Simulation summary

We ran MACE-MPA-0 (machine-learned potential) on TaVO5 in P2/m and found that its unit cell volume is 167.5 Å³ and its number of formula units Z is 2.

We ran WC on TaNbMoAu in F-43m and found that its unit cell volume is 271.6 Å³, its number of formula units Z is 4 and its volume per atom is 16.98 Å³.